{"compound": "monoclinic Ga2S2Te(010) slab", "space_group": "Cc", "system": "6.9-Å-thick slab", "method": "HSE06", "surface energy per unit area [J/m²]": 0.5}
{"compound": "Y2Co2In3", "space_group": "C2/m", "method": "r2SCAN", "second-order elastic constant C46 [GPa]": -2.4}